Simulation summary

DFT-HSE06 predicts that Au6PtAg (I4/mmm, No. 139) ((110) plane strained biaxially by +2.25%) has a calculated band gap of 0.00 eV.